Computed values

| Formula | Symmetry | Case | Functional | Remark | Result |
|---|---|---|---|---|---|
| anti-CdI2-type Ti2O | P-3m1 | uniaxial strain ε = +1% along [0001] | PBEsol+U | - | density of states within about 0.2 eV of the Fermi energy 0.359 states/eV per atom; average Fermi velocity 4.026 10⁵ m/s |
| orthorhombic RhPd3 | Pmmn | at the lattice parameters of RhNi3 | DFT-PBEsol | - | density of states within about 0.2 eV of the Fermi energy 1.689 states/eV per atom; Voigt–Reuss–Hill shear modulus 148.1 GPa; VRH-averaged elastic modulus E 413.5 GPa; ν (Hill average) 0.396; longitudinal sound speed in the polycrystalline material 7.467 km s⁻¹; v_t (polycrystal) 3.093 km s⁻¹ |
| trigonal La2Rh | P-3m1 | - | DFT-PBEsol | - | density of states within about 0.2 eV of the Fermi energy 1.112 states/eV per atom; average Fermi velocity 3.489 10⁵ m/s; Voigt–Reuss–Hill shear modulus 12.46 GPa; VRH-averaged elastic modulus E 31.91 GPa; elastic modulus C11 52.47 GPa; elastic modulus C12 15.04 GPa |
| tetragonal RhIn4 | P4/mmm | (001) face, film thickness 12.0 Å | WC | doubtful | density of states within about 0.2 eV of the Fermi energy 0.482 states/eV per atom |